First-principles data

Formula & Space group & Theory & Volume of the conventional unit cell [Å³] & Number of atoms in the cell \\
\hline
PtTi2 & #225 & SCAN & 222.8 & 12 \\